Calculated properties

Crystal & Space group & Functional & Elastic constant C13 [GPa] & Elastic constant C33 [GPa] & Elastic constant C44 [GPa] & Largest spin moment on one atom [μB] & Poisson's ratio (Hill average) & Longitudinal speed of sound in a polycrystal [km/s] \\
\hline
YCo$_{2}$P$_{2}$ & P4/nmm, no. 129 & DFT (PBEsol) & 139.9 & 298.9 & 110.7 & 0.335 & 0.292 & 6.625 \\